First-principles data

monoclinic Ba3LaAlSiO8 [Pc], temperature: 300
functional: r²SCAN
maximum over directions of the r2SCAN lattice thermal conductivity (LTC) at 300 K: 1.17 W/m-K
isotopically pure average lattice thermal conductivity at 300 K (r2SCAN, BTE): 1.04 W/m-K
four-phonon contribution to the total scattering rate of heat-carrying phonons at 300 K (BTE, r2SCAN): 23.7 %
thermal-conductivity-weighted median phonon mean free path at 300 K from r2SCAN BTE calculations: 9.6 nm
r2SCAN phonon thermal conductivity in the a direction at 300 K from Boltzmann transport theory: 1.00 W/m-K
lattice thermal conductivity along the b axis at 300 K (BTE, r2SCAN): 1.17 W/m-K